{"compound": "Co3 Cr1 S6", "space_group": "#148", "method": "HSE06", "remark": "another spin order may be lower", "net magnetic moment [μB/formula unit]": 3.03}
{"compound": "Ga3 Lu1 O6", "space_group": "#146", "method": "r2SCAN", "magnetic moment [μB per formula unit]": 0.00}
{"compound": "CoPtNi2N", "space_group": "P4/mmm", "method": "LDA", "remark": "not the ground state", "total magnetic moment [μB/formula unit]": 0.00}
{"compound": "Cd1 S3 Zn2", "space_group": "#44", "method": "HSE06", "net moment per formula unit [μB]": 0.00}
{"compound": "Mg2 S3 Sb2 Yb4", "space_group": "#164", "method": "r2SCAN+rVV10", "magnetic moment per formula unit [μB]": 0.00}
{"compound": "CrAg5", "space_group": "Cmmm", "method": "r2SCAN", "remark": "another spin order may be lower", "total magnetic moment [μB per formula unit]": 4.46}
{"compound": "As1 Ru1 Se1", "space_group": "#2", "method": "r2SCAN+rVV10", "net magnetic moment [μB/formula unit]": 0.00}
{"compound": "TaMoN", "space_group": "P4/nmm", "method": "r2SCAN", "magnetic moment [μB/formula unit]": 0.00}
{"compound": "Na2 O7 Se2", "space_group": "#2", "method": "r2SCAN", "total magnetic moment [μB per formula unit]": 0.00}
{"compound": "Ag4 In1 Li3", "space_group": "#229", "method": "r2SCAN", "total spin moment [μB/formula unit]": 0.00}
{"compound": "Co1 In1 Sc2", "space_group": "#123", "method": "LDA", "remark": "doubtful", "total magnetic moment [μB/formula unit]": 0.00}
{"compound": "Mn2Fe5Pd3", "space_group": "P2/m", "method": "r2SCAN", "remark": "another spin order may be lower", "magnetic moment per formula unit [μB]": 23.47}